Simulation summary

r²SCAN+rVV10 run on amorphous Al48Si36P16 oxide (remark: a learned potential made the glass; this method failed its lab check; its conductivities tend to be low) finished: κ_AF at 600 K = 1.12 W m⁻¹ K⁻¹
r²SCAN+rVV10 run on amorphous Ge21P9Se70 (remark: a learned potential made the glass; this method failed its lab check; its conductivities tend to be low) finished: κ_AF at 600 K = 0.143 W m⁻¹ K⁻¹
r²SCAN+rVV10 run on Ge–Te–Se glass (33 at.% Ge, 47 at.% Te and 20 at.% Se) (remark: a learned potential made the glass; this method failed its lab check; its conductivities tend to be low) finished: κ_AF at 600 K = 0.131 W m⁻¹ K⁻¹
r²SCAN+rVV10 run on SiAlTiOx glass (Si:Al:Ti = 64:27:9) (remark: a learned potential made the glass; this method failed its lab check; its conductivities tend to be low) finished: κ_AF at 100 K = 0.426 W m⁻¹ K⁻¹, κ_AF at 150 K = 0.593 W m⁻¹ K⁻¹, κ_AF at 200 K = 0.711 W m⁻¹ K⁻¹, κ_AF at 250 K = 0.796 W m⁻¹ K⁻¹, κ_AF at 400 K = 0.950 W m⁻¹ K⁻¹, κ_AF at 500 K = 1.01 W m⁻¹ K⁻¹
r²SCAN+rVV10 run on Si-Al-O-N glass (cation ratio Si:Al = 73:27, N/(N+O) = 0.63) (remark: a learned potential made the glass; this method failed its lab check; its conductivities tend to be low) finished: κ_AF at 600 K = 1.68 W m⁻¹ K⁻¹
r²SCAN+rVV10 run on Si-Al-Zr-O-N glass (cation ratio Si:Al:Zr = 70:16:14, N/(N+O) = 0.38) (remark: a learned potential made the glass; this method failed its lab check; its conductivities tend to be low) finished: κ_AF at 600 K = 1.20 W m⁻¹ K⁻¹
r²SCAN+rVV10 run on Ge–As–Te glass (27 at.% Ge, 31 at.% As and 42 at.% Te) (remark: a learned potential made the glass; this method failed its lab check; its conductivities tend to be low) finished: κ_AF at 100 K = 0.131 W m⁻¹ K⁻¹, κ_AF at 150 K = 0.137 W m⁻¹ K⁻¹, κ_AF at 200 K = 0.140 W m⁻¹ K⁻¹, κ_AF at 250 K = 0.141 W m⁻¹ K⁻¹, κ_AF at 400 K = 0.143 W m⁻¹ K⁻¹, κ_AF at 500 K = 0.143 W m⁻¹ K⁻¹
r²SCAN+rVV10 run on Ge–As–Te glass (27 at.% Ge, 20 at.% As and 53 at.% Te) (remark: a learned potential made the glass; this method failed its lab check; its conductivities tend to be low) finished: κ_AF at 600 K = 0.139 W m⁻¹ K⁻¹
r²SCAN+rVV10 run on In–Se–S glass (8 at.% In, 56 at.% Se and 36 at.% S) (remark: a learned potential made the glass; this method failed its lab check; its conductivities tend to be low) finished: κ_AF at 100 K = 0.121 W m⁻¹ K⁻¹, κ_AF at 150 K = 0.126 W m⁻¹ K⁻¹, κ_AF at 200 K = 0.128 W m⁻¹ K⁻¹, κ_AF at 250 K = 0.129 W m⁻¹ K⁻¹, κ_AF at 400 K = 0.130 W m⁻¹ K⁻¹, κ_AF at 500 K = 0.130 W m⁻¹ K⁻¹
r²SCAN+rVV10 run on SiKPNaOx glass (Si:K:P:Na = 50:30:12:8) (remark: a learned potential made the glass; this method failed its lab check; its conductivities tend to be low) finished: κ_AF at 100 K = 0.332 W m⁻¹ K⁻¹, κ_AF at 150 K = 0.415 W m⁻¹ K⁻¹, κ_AF at 200 K = 0.470 W m⁻¹ K⁻¹, κ_AF at 250 K = 0.510 W m⁻¹ K⁻¹, κ_AF at 400 K = 0.584 W m⁻¹ K⁻¹, κ_AF at 500 K = 0.612 W m⁻¹ K⁻¹
r²SCAN+rVV10 run on zinc silicon oxide glass (Si/(Zn+Si) = 0.2) (remark: a learned potential made the glass; this method failed its lab check; its conductivities tend to be low) finished: κ_AF at 600 K = 0.776 W m⁻¹ K⁻¹
r²SCAN+rVV10 run on Al-Si-O-N glass (cation ratio Al:Si = 90:10, N/(N+O) = 0.27) (remark: a learned potential made the glass; this method failed its lab check; its conductivities tend to be low) finished: κ_AF at 600 K = 1.83 W m⁻¹ K⁻¹
r²SCAN+rVV10 run on an amorphous solid of 75.0% PbO, 25.0% Ga2O3 by moles (remark: a learned potential made the glass; this method failed its lab check; its conductivities tend to be low) finished: κ_AF at 600 K = 0.391 W m⁻¹ K⁻¹
r²SCAN+rVV10 run on B:H glass (27 at.% H, ρ = 2.136 g/cm³) (remark: a learned potential made the glass; the glass is under strong stress; the alloy has partly unmixed; this method failed its lab check; its conductivities tend to be low) finished: κ_AF at 600 K = 1.51 W m⁻¹ K⁻¹
r²SCAN+rVV10 run on amorphous Sn59In27Ga14 oxide (remark: a learned potential made the glass; this method failed its lab check; its conductivities tend to be low) finished: κ_AF at 100 K = 0.438 W m⁻¹ K⁻¹, κ_AF at 150 K = 0.584 W m⁻¹ K⁻¹, κ_AF at 200 K = 0.686 W m⁻¹ K⁻¹, κ_AF at 250 K = 0.758 W m⁻¹ K⁻¹, κ_AF at 400 K = 0.871 W m⁻¹ K⁻¹, κ_AF at 500 K = 0.905 W m⁻¹ K⁻¹
r²SCAN+rVV10 run on ZrAlTiOx glass (Zr:Al:Ti = 58:37:5) (remark: a learned potential made the glass; this method failed its lab check; its conductivities tend to be low) finished: κ_AF at 600 K = 1.30 W m⁻¹ K⁻¹
r²SCAN+rVV10 run on amorphous Nb35Al7Te58 oxide (remark: a learned potential made the glass; this method failed its lab check; its conductivities tend to be low) finished: κ_AF at 100 K = 0.315 W m⁻¹ K⁻¹, κ_AF at 150 K = 0.420 W m⁻¹ K⁻¹, κ_AF at 200 K = 0.495 W m⁻¹ K⁻¹, κ_AF at 250 K = 0.549 W m⁻¹ K⁻¹, κ_AF at 400 K = 0.640 W m⁻¹ K⁻¹, κ_AF at 500 K = 0.670 W m⁻¹ K⁻¹
r²SCAN+rVV10 run on amorphous Al54Mg24Si17B5 oxide (remark: a learned potential made the glass; this method failed its lab check; its conductivities tend to be low) finished: κ_AF at 100 K = 0.526 W m⁻¹ K⁻¹, κ_AF at 150 K = 0.807 W m⁻¹ K⁻¹, κ_AF at 200 K = 1.01 W m⁻¹ K⁻¹, κ_AF at 250 K = 1.16 W m⁻¹ K⁻¹, κ_AF at 400 K = 1.40 W m⁻¹ K⁻¹, κ_AF at 500 K = 1.48 W m⁻¹ K⁻¹
r²SCAN+rVV10 run on Ge–Sb–Se glass (34 at.% Ge, 34 at.% Sb and 32 at.% Se) (remark: a learned potential made the glass; this method failed its lab check; its conductivities tend to be low) finished: κ_AF at 100 K = 0.164 W m⁻¹ K⁻¹, κ_AF at 150 K = 0.173 W m⁻¹ K⁻¹, κ_AF at 200 K = 0.177 W m⁻¹ K⁻¹, κ_AF at 250 K = 0.178 W m⁻¹ K⁻¹, κ_AF at 400 K = 0.180 W m⁻¹ K⁻¹, κ_AF at 500 K = 0.181 W m⁻¹ K⁻¹
r²SCAN+rVV10 run on amorphous B40N29C26H5 at 2.965 g/cm³ (remark: a learned potential made the glass; the glass is under strong stress; this method failed its lab check; its conductivities tend to be low) finished: κ_AF at 100 K = 0.455 W m⁻¹ K⁻¹, κ_AF at 150 K = 0.867 W m⁻¹ K⁻¹, κ_AF at 200 K = 1.28 W m⁻¹ K⁻¹, κ_AF at 250 K = 1.66 W m⁻¹ K⁻¹, κ_AF at 400 K = 2.45 W m⁻¹ K⁻¹, κ_AF at 500 K = 2.75 W m⁻¹ K⁻¹
r²SCAN+rVV10 run on amorphous Al70Ta24Ti6 oxide (remark: a learned potential made the glass; this method failed its lab check; its conductivities tend to be low) finished: κ_AF at 100 K = 0.407 W m⁻¹ K⁻¹, κ_AF at 150 K = 0.629 W m⁻¹ K⁻¹, κ_AF at 200 K = 0.802 W m⁻¹ K⁻¹, κ_AF at 250 K = 0.933 W m⁻¹ K⁻¹, κ_AF at 400 K = 1.16 W m⁻¹ K⁻¹, κ_AF at 500 K = 1.23 W m⁻¹ K⁻¹
r²SCAN+rVV10 run on Ga–Ge–S glass (14 at.% Ga, 11 at.% Ge and 75 at.% S) (remark: a learned potential made the glass; this method failed its lab check; its conductivities tend to be low) finished: κ_AF at 100 K = 0.160 W m⁻¹ K⁻¹, κ_AF at 150 K = 0.177 W m⁻¹ K⁻¹, κ_AF at 200 K = 0.185 W m⁻¹ K⁻¹, κ_AF at 250 K = 0.189 W m⁻¹ K⁻¹, κ_AF at 400 K = 0.194 W m⁻¹ K⁻¹, κ_AF at 500 K = 0.196 W m⁻¹ K⁻¹
r²SCAN+rVV10 run on Si:H glass (26 at.% H, ρ = 1.986 g/cm³) (remark: a learned potential made the glass; this method failed its lab check; its conductivities tend to be low) finished: κ_AF at 600 K = 0.585 W m⁻¹ K⁻¹
r²SCAN+rVV10 run on Ge–Te–Se glass (27 at.% Ge, 38 at.% Te and 35 at.% Se) (remark: a learned potential made the glass; this method failed its lab check; its conductivities tend to be low) finished: κ_AF at 100 K = 0.118 W m⁻¹ K⁻¹, κ_AF at 150 K = 0.123 W m⁻¹ K⁻¹, κ_AF at 200 K = 0.125 W m⁻¹ K⁻¹, κ_AF at 250 K = 0.126 W m⁻¹ K⁻¹, κ_AF at 400 K = 0.127 W m⁻¹ K⁻¹, κ_AF at 500 K = 0.128 W m⁻¹ K⁻¹
r²SCAN+rVV10 run on amorphous Si51Ta31Hf18 oxide (remark: a learned potential made the glass; this method failed its lab check; its conductivities tend to be low) finished: κ_AF at 100 K = 0.318 W m⁻¹ K⁻¹, κ_AF at 150 K = 0.416 W m⁻¹ K⁻¹, κ_AF at 200 K = 0.485 W m⁻¹ K⁻¹, κ_AF at 250 K = 0.537 W m⁻¹ K⁻¹, κ_AF at 400 K = 0.634 W m⁻¹ K⁻¹, κ_AF at 500 K = 0.670 W m⁻¹ K⁻¹
r²SCAN+rVV10 run on SiC glass (atomic ratio Si:C = 86:14, ρ = 2.431 g/cm³) (remark: a learned potential made the glass; this method failed its lab check; its conductivities tend to be low) finished: κ_AF at 100 K = 0.413 W m⁻¹ K⁻¹, κ_AF at 150 K = 0.558 W m⁻¹ K⁻¹, κ_AF at 200 K = 0.643 W m⁻¹ K⁻¹, κ_AF at 250 K = 0.693 W m⁻¹ K⁻¹, κ_AF at 400 K = 0.761 W m⁻¹ K⁻¹, κ_AF at 500 K = 0.779 W m⁻¹ K⁻¹
r²SCAN+rVV10 run on amorphous Al54Ba25Si16Sr5 oxynitride with 12% N (remark: a learned potential made the glass; this method failed its lab check; its conductivities tend to be low) finished: κ_AF at 100 K = 0.343 W m⁻¹ K⁻¹, κ_AF at 150 K = 0.480 W m⁻¹ K⁻¹, κ_AF at 200 K = 0.576 W m⁻¹ K⁻¹, κ_AF at 250 K = 0.646 W m⁻¹ K⁻¹, κ_AF at 400 K = 0.761 W m⁻¹ K⁻¹, κ_AF at 500 K = 0.799 W m⁻¹ K⁻¹
r²SCAN+rVV10 run on PbO-Bi2O3-SiO2 glass (27.4 mol% PbO and 3.9 mol% Bi2O3, balance SiO2) (remark: a learned potential made the glass; this method failed its lab check; its conductivities tend to be low) finished: κ_AF at 600 K = 0.626 W m⁻¹ K⁻¹
r²SCAN+rVV10 run on silicon zinc phosphorus oxide glass (Zn/(Si+Zn+P) = 0.12, P/(Si+Zn+P) = 0.08) (remark: a learned potential made the glass; the cells have voids; this method failed its lab check; its conductivities tend to be low) finished: κ_AF at 600 K = 0.965 W m⁻¹ K⁻¹
r²SCAN+rVV10 run on amorphous Hf71Si29 oxynitride with 43% N (remark: a learned potential made the glass; this method failed its lab check; its conductivities tend to be low) finished: κ_AF at 600 K = 0.862 W m⁻¹ K⁻¹
r²SCAN+rVV10 run on Sb–Te glass (54 at.% Sb and 46 at.% Te) (remark: a learned potential made the glass; this method failed its lab check; its conductivities tend to be low) finished: κ_AF at 600 K = 0.172 W m⁻¹ K⁻¹
r²SCAN+rVV10 run on As–Sb–Te–Se glass (22 at.% As, 22 at.% Sb, 32 at.% Te and 24 at.% Se) (remark: a learned potential made the glass; this method failed its lab check; its conductivities tend to be low) finished: κ_AF at 600 K = 0.142 W m⁻¹ K⁻¹